DFT results

When B2HO9P2Rb (P2_1/c) (temperature: 300 K) is calculated with r2SCAN meta-GGA, the phonon thermal conductivity along b is 1.2 W/(m K) and the lattice thermal conductivity along the c axis is 1.3 W/(m K).

When Pt4Rh2V (C2/m) is calculated with r2SCAN meta-GGA, the net magnetization is 0.00 μB/atom.

We ran r2SCAN with HSE06's opening on amorphous SiO2/largely crystalline HfO2 with a layer of Ca-Po oxide containing 50% Ca and 50% Po (remark: a learned potential made the glass) and found that its calculated slab band-gap energy is 3.814 eV.

When a V_Cr[0] center (14-fold site) in Cr3N4Nb4W (Amm2) (periodic cell with 24 atoms) is calculated with PBEsol+DMFT, the largest lasting magnetic moment of any d shell in the paramagnetic regime is 0.303 μB and the instantaneous d-shell moment (maximum over sites) is 1.962 μB.